r²SCAN predicts that ZnAl3 (Pm-3m, No. 221) has a calculated Eg of 0.00 eV.
r²SCAN gives TlDyTe4 (P4/nbm) (remark: 4f levels left out) a calculated Eg of 0.23 eV.
GW (G0W0 from LDA) predicts that ZB InP (-1.5% uniaxial strain along [001]) has a calculated Eg of 1.21 eV. Measurements on unstrained InP (zinc-blende, F-43m) find a band gap of 1.29 eV.
GW (G0W0 from r2SCAN) gives GaOCl (Pca21, No. 29) a calculated Eg of 6.04 eV.